Computed values

Crystal & Symmetry & Theory & Field gradient Vzz (La) [×10²¹ V/m²] & Field gradient's asymmetry (La) & Quadrupole coupling size (La) [MHz] & Highest NQR line (La) [MHz] & Field gradient Vzz (Y) [×10²¹ V/m²] & Field gradient's asymmetry (Y) \\
\hline
LaYNpO6 & P-31c & r2SCAN+U & 4.46 & 0.00 & 22.2 & 4.76 & 8.46 & 0.00 \\